Simulation summary

According to r2SCAN + spin-orbit coupling, Ti5CoAs2 (I4/mcm) has a Co orbital magnetic moment (spin quantization axis along a) of 0.026 Bohr magnetons.
According to r2SCAN + spin-orbit coupling, Rb2CuF6 (I4/mmm) has an orbital moment per Cu atom (M ∥ c) of 0.050 Bohr magnetons and a Cu orbital magnetic moment (spin quantization axis along [110]) of 0.016 Bohr magnetons.